DFT results

DFT-r2SCAN run on SrAgF4 (I4/mcm) finished: volume of the conventional unit cell = 368.6 Å³, number of formula units Z = 4, volume per atom = 15.36 Å³
r²SCAN+rVV10 run on rock-salt scandium nitride finished: cell volume = 91.10 Å³, number of formula units Z = 4
r²SCAN+rVV10 run on PrZn (P6_3/mmc) finished: cell volume (8 atoms) = 202.1 Å³
MACE-MPA-0 (machine-learned potential) run on W4FeCoB4 (C2/m) finished: unit cell volume = 208.2 Å³, number of atoms in the cell = 20